Simulation summary

We ran r2SCAN on stillwellite-type calcium borophosphate (remark: signs depend on the cell's orientation) and found that its second-harmonic coefficient (d11) is 0.22 pm/V.
When Cu2LaP2(100) surface (P4/nmm) (t_film = 4.2 Å) is calculated with PBEsol, the density of states within about 0.2 eV of the Fermi level is 0.449 states/eV per atom.
When Ba5B3O9F (Pnma) is calculated with r2SCAN, the formation energy is -3.14 eV/atom.
We ran perturbation theory for the dielectric response (r2SCAN) on Cs2TeOF4 (Cmcm) and found that its electronic permittivity behind the polarons is 2.51.
When In4BiNaS8 (R3m) is calculated with r2SCAN+rVV10, the formation energy is -0.77 eV/atom.
When Y3ScO6 (R-3) is calculated with r2SCAN, the mean static permittivity is 12.9, the mean polar phonon is 77 meV and the mean phonon is 42 meV.
We ran r2SCAN on Ru3Al2Si (Immm) and found that its density is 8.30 g/cm³, its energy above competing phases is -2 meV/atom, its cohesive energy is 5.88 eV/atom and its states at Fermi level is 0.56 per eV per atom.
When Nb2V4MoMn (Cmmm) is calculated with AM05 (remark: doubtful: it includes the strain energy of another functional's geometry), the energy of mixing from Nb6MoMn and V6MoMn in the Cmmm structure is 45.30 meV/atom.
We ran r2SCAN+rVV10 on InY2Se (Cmcm) and found that its states at the Fermi level is 0.44 per eV per atom.
When Cs3In2Br7 (I4/mmm) is calculated with r2SCAN+rVV10, the nearest neighbours (In–Br) is 2.81 Å and the nearest neighbours (Cs–Br) is 3.56 Å.
We ran r2SCAN with HSE06 band edges on interstitial H in Sr3W2O9 (C2/c) (in the growth that favours it most) and found that its formation energy with Fermi level at valence band top (charge +1) is -2.23 eV, its formation energy with Fermi level at valence band top (charge 0) is 1.45 eV and its formation energy with Fermi level at valence band top (charge -1) is 5.53 eV.
We ran r2SCAN on HfCr2CP (Cmcm) and found that its electrons per atom (filled shells, Hf 5d) is 2.9, its electrons per atom (filled shells, Cr 3d) is 5.3, its band centre from the Fermi level (filled shells, Cr 3d) is -2.69 eV, its electrons per atom (filled shells, C 2p) is 3.3, its band centre from the Fermi level (filled shells, C 2p) is -4.26 eV and its electrons per atom (filled shells, P 3p) is 3.6.
When Ra2CaOsO6 (Fm-3m) is calculated with r2SCAN, the field gradient Vzz (O) is 4.13 ×10²¹ V/m², the field gradient's asymmetry (O) is 0.38, the quadrupole coupling size (O) is 2.56 MHz and the highest NQR line (O) is 0.747 MHz.
We ran r2SCAN on GaRh6Cr (P4/mmm) and found that its plasma frequency is 4.47 eV, its rms Fermi velocity is 3.53 ×10⁵ m/s, its resistivity times mean free path is 9.76 ×10⁻¹⁶ Ω m², its lowest plasma frequency is 3.24 eV, its highest plasma frequency is 4.97 eV and its resistivity times mean free path along best axis is 7.91 ×10⁻¹⁶ Ω m².
We ran r2SCAN on Zn2Ba2P2O (C2/m) and found that its highest phonon frequency is 447 cm-1, its highest longitudinal phonon frequency at gamma is 447 cm-1, its mean phonon frequency is 175 cm-1, its Debye temperature of the mean phonon frequency is 337 K, its widest phonon gap is 34 cm-1 and its zero point energy is 32.6 meV/atom.
When the point defect Bi_i in YBiP2O8 (I-4m2) (at the defect's most favorable μ limit) is calculated with r2SCAN with HSE06 band edges (remark: further charges may be stable), the formation energy with Fermi level in mid gap is 6.75 eV.
We ran r2SCAN+rVV10 on amorphous (HfO2)0.47(SiO2)0.28(ZrO2)0.25 (remark: a learned potential made the glass) and found that its density is 6.348 g/cm³, its Young's modulus is 116.186 GPa, its mean coordination of the cations is 5.630, its mean bond length is 2.012 Å and its formation energy is -3.460 eV/atom.
When the point defect O_i in rhombohedral lanthanum oxyfluoride (R-3m) (at the defect's most favorable μ limit) is calculated with r2SCAN with HSE06 band edges (remark: further charges may be stable), the formation energy with Fermi level at valence band top (charge -1) is 4.19 eV.
When InWCl6 (F-43m) is calculated with PBEsol (remark: without LO-TO splitting), the highest zone-center phonon is 384 cm-1.
We ran r2SCAN on L21 AlMnNi2 and found that its log moment slope with log volume is 0.56.
When WFe2Sr3O9(001) surface (C2/m) (terminated by half a plane of Fe2O2, with O beneath) is calculated with r2SCAN+U, the moment within spheres of topmost atoms (Fe) is 3.67 μB.
When GaK5O4 (Pmmn) is calculated with r2SCAN, the nearest neighbours (Ga–O) is 1.90 Å and the nearest neighbours (K–O) is 2.62 Å.
When the point defect Al_La in amorphous La18.18Si18.18O63.64 (at.%) (avg. over sites) is calculated with r2SCAN (remark: the same calculation in HSE06 failed its lab check; a learned potential made the glass), the transition level above valence band (+1/0) is 0.24 eV and the transition level above valence band (0/-1) is 4.43 eV.
We ran r2SCAN on Sc5BSe4 (I4/m) and found that its permittivity at 633 nm (ε1) is 5.0 and its permittivity at 633 nm (ε2) is 7.7.
When BiMg2SrSb (P3m1) is calculated with HSE06 + spin-orbit coupling, the undoped conductivity over relaxation time (a, 600 K) is 0.0019 ×10¹⁸ per Ω m s, the undoped conductivity over relaxation time (a, 900 K) is 0.057 ×10¹⁸ per Ω m s, the undoped conductivity over relaxation time (c, 600 K) is 0.00066 ×10¹⁸ per Ω m s and the undoped conductivity over relaxation time (c, 900 K) is 0.022 ×10¹⁸ per Ω m s.
We ran r2SCAN on Ni5Si (Cmmm) and found that its shear modulus is 98.4 GPa, its Young's modulus is 258 GPa, its Poisson ratio is 0.31, its density is 8.51 g/cm³, its hydrostatic bulk modulus is 228 GPa and its universal anisotropy index is 0.95.
When PbBi2O6 (P-31m) is calculated with MACE-MPA-0 (machine-learned potential), the elastic constant C44 is 28.98 GPa, the Poisson's ratio (Hill average) is 0.299, the longitudinal speed of sound in a polycrystal is 3.678 km/s, the transverse speed of sound in a polycrystal is 1.968 km/s and the elastic Debye temperature is 255.8 K.
When D022 vanadium trialuminide is calculated with r2SCAN, the shear modulus is 111 GPa and the Young's modulus is 260 GPa.
We ran r2SCAN+U on Co2Fr3F7 (I4/mmm) and found that its distance to the next valence band of its spin is 0.00 eV.
We ran r2SCAN on FeSc2C2 (Pnma) and found that its magnetisation is 0.096 T and its spin polarisation at Fermi level is -2 %.
We ran r2SCAN on chkalovite (BeNa2Si2O6) and found that its electron density of states mass is 0.51 m_e, its effective density of conduction states at 300 K is 9e+18 per cm³, its distance to the next conduction band is 1.28 eV, its hole mass is 19 m_e, its hole density of states mass is 19 m_e and its effective density of valence states at 300 K is 2e+21 per cm³.
We ran r2SCAN on the interface between HfOs and cadmium selenide (0001) and found that its interface energy is 0.32 J/m².